Simulation summary

the 1L-Sb<sub>2</sub>Te<sub>3</sub>/1T-TaS<sub>2</sub> interface was studied in r2SCAN+rVV10, where its work of separation without relaxation equals 0.296 J/m², its out-of-plane spacing between the 2D layer and the electrode equals 3.31 Å, its contact work function equals 5.20 eV and its change in vacuum level upon adsorption of the 2D material equals -0.323 eV. In<sub>2</sub>AlNAs<sub>2</sub> (I-4m2, tetragonal) was studied in PET-OMAD-S (machine-learned potential), where its volume per atom equals 21.7 A^3/atom. The (0001) surface of Ti<sub>3</sub>C<sub>2</sub> (P-3m1, trigonal) was studied in r²SCAN, where its surface formation energy equals 1.85 J/m². Within r2SCAN+U shifted to the HSE06 gap, CaMg<sub>30</sub>FeO<sub>32</sub> (P4/mmm, tetragonal) is found to have a direct-transition absorption onset at α = 1 × 10⁴ cm⁻¹ of 5.83 eV, a calculated E<sub>onset</sub> − E<sub>g</sub> of 2.08 eV, a direct-transition absorption onset at α = 10 × 10⁴ cm⁻¹ of 6.32 eV, a 589 nm absorption coefficient due to k-conserving transitions of 0.00 per μm and a theoretical maximum power conversion efficiency of a 0.5 μm thick solar cell from direct absorption of 0.0 %. Within r2SCAN with HSE06 band edges, a calcium self-interstitial (Ca<sub>i</sub>) in β-CaB<sub>4</sub>O<sub>7</sub> (in the growth that favours it most) (remark: further charges may be stable) is found to have a formation energy for E<sub>F</sub> in the middle of the band gap of 8.01 eV. Y3Si4 (Immm) was studied in r²SCAN, where its ρ equals 4.39 g cm⁻³, its energy relative to the most stable decomposition products equals 2 meV/atom, its atomisation energy per atom equals 5.23 eV atom⁻¹ and its D(E<sub>F</sub>) equals 0.30 per eV per atom. MgNi<sub>2</sub>P<sub>2</sub> (I4/mmm, tetragonal) was studied in r²SCAN, where its wavelength at the reflectance minimum equals 560 nm and its minimum reflectance of the dip equals 38 %. Within r²SCAN, HfTiV<sub>4</sub> (F-43m, cubic) is found to have a V quadrupolar asymmetry parameter η<sub>Q</sub> of 0.61, a magnitude of the V quadrupole coupling constant of 1.57 MHz and a highest-frequency V NQR line of 0.323 MHz. Within HSE, TaAu<sub>2</sub>Cu (P4mm, tetragonal) (remark: doubtful: it includes the strain energy of another functional's geometry) is found to have an E<sub>f</sub> of 0.02 eV atom⁻¹. NH<sub>4</sub>Ni(HCO<sub>2</sub>)Cl<sub>2</sub> (C2/c, monoclinic) was studied in HSE, where its calculated smallest valence-to-conduction band separation at the same k-point equals 5.20 eV. Within SOGGA, chalcopyrite CuInS2 (I-42d) is found to have a lowest optical phonon frequency at Γ (imaginary shown as negative) of 69.78 1/cm. La2LuNbO7 (Ama2) was studied in r²SCAN, where its E<sub>f</sub> equals -3.65 eV atom⁻¹.